Al5PAs4 (R3m, No. 160) | revTPSS | conventional cell volume (hexagonal axes): 674.4 Å³ | number of formula units Z: 3
KF (Fm-3m) | GGA-PBEsol | unit cell volume (Z = 4): 148.2 Å³ | volume per atom: 18.53 Å³
Cs2MnI6 (Fm-3m, No. 225) | HSE06 hybrid DFT (remark: doubtful: the cell isn't fully relaxed) | unit-cell volume: 1567 Å³ | number of formula units Z: 4
Y3Cu2AuTe6 (P31m, No. 157) | r2SCAN meta-GGA | cell volume: 349.1 Å³ | number of atoms in the cell: 12
hafnium disulfide (R-3m, No. 166) | r2SCAN+D4 | unit cell volume (hexagonal axes, Z = 3): 209.6 Å³ | volume per atom: 23.29 Å³
HgInI (F-43m, No. 216) | HSE06 hybrid DFT | unit cell volume (12 atoms): 505.9 Å³
calcium metavanadate (P-31m, No. 162) | HSE06 hybrid DFT | volume of the unit cell (Z = 1): 105.8 Å³ | volume per atom: 11.76 Å³
Ca2LaAg2In7 (R-3m, No. 166) | SevenNet-0 (machine-learned potential) | unit-cell volume (hexagonal axes): 926.7 Å³ | number of formula units Z: 3 | volume per atom: 25.74 Å³
CaBi (P63/mmc, No. 194) | MACE-MPA-0 (machine-learned potential) | conventional cell volume: 142.2 Å³ | number of atoms in the cell: 4
V4CrFe (P4/mmm) | SCAN+rVV10 | unit cell volume (6 atoms): 72.53 Å³
PbFePuO5 (C2/c, No. 15) | r2SCAN+U | unit cell volume (32 atoms): 497.9 Å³
BaSrIrGa (R3m, No. 160) | HSE06 hybrid DFT | volume of the conventional unit cell (hexagonal axes): 421.8 Å³ | number of atoms in the cell: 12
LiLaO(O2) (P21/c, No. 14) | r2SCAN meta-GGA | conventional cell volume: 262.4 Å³ | number of formula units Z: 4
MgHgO2 (R-3m, No. 166) | r2SCAN meta-GGA | cell volume V (hexagonal axes): 160.3 Å³ | number of formula units Z: 3
HfAl4C4 (P-3m1) | r2SCAN meta-GGA | unit-cell volume (18 atoms): 209.5 Å³
C38H24Co2N6O10 (P-1) | r2SCAN+rVV10 | cell volume V: 775.2 Å³ | number of formula units Z: 1 | volume per atom: 9.690 Å³
Ba3HfZr2O9 (Cmmm, No. 65) | MACE-MPA-0 (machine-learned potential) | unit-cell volume (30 atoms): 457.1 Å³ | volume per atom: 15.24 Å³
ScIrAl2 (Cmcm, No. 63) | r2SCAN meta-GGA | unit cell volume: 275.2 Å³ | number of atoms in the cell: 16
Nb6BC3 (Amm2, No. 38) | GGA-PBEsol | unit cell volume: 238.3 Å³ | number of formula units Z: 2
half-Heusler ErNiSb (F-43m) | r2SCAN meta-GGA | unit cell volume: 247.1 Å³ | number of formula units Z: 4
B2 YAu | rev-vdW-DF2 | cell volume (2 atoms): 45.74 Å³
ordered In0.5Ga0.5N (Pmn21, No. 31) | PBEsol+D3 | cell volume: 106.7 Å³ | number of atoms in the cell: 8
L12 Au3Ag | PET-OMAD-S (machine-learned potential) | unit cell volume (Z = 1): 67.38 Å³
1T-vanadium disulfide (P-3m1, No. 164) | r2SCAN+D3(BJ) | cell volume (3 atoms): 52.07 Å³ | volume per atom: 17.36 Å³